Simulation summary

| formula | symmetry | case | theory | remark | result |
|---|---|---|---|---|---|
| Tl2O | R-3m | -0.75% uniaxial strain along [11-20] | LDA | doubtful: the gap is so narrow that the bands may be inverted | orientationally averaged effective hole mass (harmonic average) 0.304 mₑ |
| TiSe3 | P21/m | at 300 K | r²SCAN+rVV10 | - | median group speed of heat-carrying modes in the direction of best heat conduction 2.1 km s⁻¹; median heat-carrier lifetime in the most thermally conductive direction 5.9 ps |
| C$_{20}$H$_{24}$Cd$_2$Cl$_4$N$_2$O$_4$ | P$\bar{1}$ | - | r²SCAN+rVV10 | - | stiffness matrix element C$_{11}$ 39.7 GPa; stiffness matrix element C$_{12}$ 8.4 GPa; stiffness matrix element C$_{13}$ 3.7 GPa; stiffness matrix element C$_{22}$ 17.6 GPa; stiffness matrix element C$_{23}$ 8.4 GPa; stiffness matrix element C$_{33}$ 16.7 GPa |
| La$_4$GeCBi | Cmcm | - | r2SCAN | - | volume magnetization μ$_{0M}$ 0.020 T; electron spin polarisation at ε$_F$ 33 % |
| SnVO$_4$ | Cmmm | - | r²SCAN with spin–orbit coupling | - | spin contribution to the magnetization 0.18 T |
| HfP$_2$O$_6$Cl$_2$ | P$\bar{3}$m1 | - | r²SCAN+rVV10 | - | energy separation ΔE to the next valence band 0.16 eV |
| PbMgSSe | P$\bar{4}$m2 | in the CdMgSSe lattice | PBEsol | doubtful: the gap is so narrow that the bands may be crossed or inverted | theoretical band gap 0.0 eV |
| WMo$_3$B$_4$ | Imm2 | - | r2SCAN | - | enthalpy of formation -0.5 eV per atom |
| TlHgInCl$_2$ | P2$_1$/m | - | r²SCAN+rVV10 | - | electron effective mass along the b axis 0.44 mₑ; effective electron mass at 13° to the a* axis 0.46 mₑ; effective electron mass at 13° to the c direction 1.6 mₑ |
| LiUO$_2$(PO$_4$)·4H$_2$O | P4/n | - | r²SCAN and r²SCAN+rVV10 | - | frequency of the highest polar LO mode 3547 cm⁻¹ |
| InAl$_4$Sb$_5$ | Imm2 | - | r²SCAN and r²SCAN+rVV10 | signs depend on the cell's orientation | r42 (ionic) 0.59 pm/V; r23 (ionic) 0.62 pm/V; r51 (ionic) -0.52 pm/V; r13 (ionic) -0.67 pm/V; r33 (ionic) -0.02 pm/V |
| a-Al–Si–O (18.2 at.% Al, 18.2 at.% Si and 63.6 at.% O) | - | - | r²SCAN+rVV10 | a learned potential made the glass | material density 2.56 g/cm^3 |
| C$_{14}$H$_{10}$CdN$_6$Zn | Cccm | - | HSE06 | - | theoretical smallest direct gap 5.20 eV; theoretical E$_g$^SOC 5.20 eV |
| cubic NaCl(100) covered by orthorhombic CuSbS$_2$(001) | - | - | r²SCAN+rVV10 with HSE06 band edges | - | VBO (CuSbS$_2$ relative to NaCl) 1.64 eV; CBO (CuSbS$_2$ relative to NaCl) -3.41 eV |
| In2PbCl2Br2 | C2/m | -2.4% biaxial strain in the (001) plane | r²SCAN+rVV10 | - | orientationally averaged effective hole mass (harmonic average) 0.617 mₑ; strain energy E$_s$ 0.877 meV atom⁻¹; mean biaxial stress (tension positive) -0.228 GPa |
| SrFeIrO$_6$ | P312 | - | r²SCAN+U | - | average phonon frequency of the Sr atoms 123 cm⁻¹; average phonon frequency of the Fe atoms 271 cm⁻¹; average phonon frequency of the Ir atoms 185 cm⁻¹; average phonon frequency of the O atoms 423 cm⁻¹ |